DFT results

At the revTPSS level, Pb3 S1 Te2 in P-3m1, #164 shows a unit-cell volume of 187.6 Å³ and a number of atoms in the cell of 6. According to r²SCAN, anti-ThCr2Si2-type Gd2BiO2 has a volume of the conventional unit cell of 208.4 Å³ and a number of formula units Z of 2. According to PBE, antifluorite Na2S in Fm-3m has a volume of the conventional unit cell of 283.3 Å³, a number of formula units Z of 4 and a volume per atom of 23.61 Å³. According to PBEsol, CsMgF3 in Pm-3m has a unit cell volume (Z = 1) of 73.10 Å³. According to OFR2, La2Hf2O5Se2 in I4/mmm has a unit cell volume (Z = 2) of 397.7 Å³. According to OFR2, NbCu2Al in P4/mmm has a unit cell volume (4 atoms) of 54.59 Å³. At the r²SCAN+rVV10 level, monoclinic AlNbO4 in C2/m shows a volume of the unit cell of 280.6 Å³, a number of atoms in the cell of 24 and a volume per atom of 11.69 Å³. At the r²SCAN level, spinel zinc gallate shows a unit cell volume (56 atoms) of 577.4 Å³. According to WC, Al2 Se1 Si1 in I-42d, #122 has a volume of the conventional unit cell of 380.1 Å³ and a number of formula units Z of 4. At the r²SCAN+rVV10 level, the copper cadmium antimonide CuCd8Sb15 in P1, #1 shows a cell volume of 737.3 Å³ and a number of atoms in the cell of 24. According to HSE06, ε-triiron nitride (remark: doubtful) has a unit cell volume of 90.29 Å³ and a number of formula units Z of 2. At the PET-MAD-S 1.6 (machine-learned potential) level, Hf2GeAs3 in P-4m2 shows a cell volume (6 atoms) of 112.6 Å³. According to SCAN+rVV10, H1 Nb1 Se2 in R3m, #160 has a unit cell volume (hexagonal axes) of 203.4 Å³ and a number of formula units Z of 3. According to rev-vdW-DF2, AuSbF4 in Cmmm has a unit-cell volume (Z = 2) of 223.4 Å³. According to r²SCAN, the scandium hafnium phosphide Sc4HfP5 in Immm, #71 has a unit-cell volume of 370.4 Å³ and a number of formula units Z of 2. At the r²SCAN level, intermetallic ZrTaFe2 in P4/mmm, #123 shows a volume of the conventional unit cell of 61.18 Å³ and a number of formula units Z of 1. According to PET-MAD-S 1.6+D3(BJ) (machine-learned potential), Bi1 La1 O1 S2 in P4/nmm, #129 has a unit cell volume of 224.1 Å³, a number of formula units Z of 2 and a volume per atom of 22.41 Å³. According to PET-MAD-S 1.6 (machine-learned potential), the tantalum tungsten carbide Ta3WC2 in P3m1, #156 has a unit-cell volume (6 atoms) of 80.63 Å³. According to PBEsol, Br6 Mg1 Rb1 Sb1 in P312, #149 has a unit cell volume of 327.4 Å³ and a number of formula units Z of 1. According to EAM (force field), intermetallic TiW2 in P-3m1, #164 has a volume of the unit cell (3 atoms) of 49.92 Å³. At the r²SCAN level, intermetallic Cu2Al in I4/mmm, #139 shows a volume of the conventional unit cell (6 atoms) of 73.80 Å³. According to r²SCAN, Au14 C16 P1 S1 Zr32 in Amm2, #38 has a conventional cell volume of 4311 Å³ and a number of formula units Z of 4. At the PBEsol level, intermetallic Co4Zn3Sn in I4/mmm, #139 shows a unit-cell volume (Z = 2) of 193.6 Å³. According to r²SCAN, intermetallic PtAl3 in Pnma, #62 has a volume of the unit cell of 260.5 Å³, a number of formula units Z of 4 and a volume per atom of 16.28 Å³.